DFT results

formula, space group, functional, result
BiCuSnSe3, P21/m, r²SCAN+rVV10, bulk modulus (K) 35.6 GPa
Au1 Hf4 Pd3, Pm, r²SCAN+D3(BJ)-ATM, computed bandgap 0.0 eV